With r2SCAN, we obtain for CoCrS3 (P21/m) a calculated least direct gap of 0.54 eV.
With r2SCAN, we obtain for Lu3AgO6 (P-1) a r2SCAN gap without the coupling of 1.00 eV.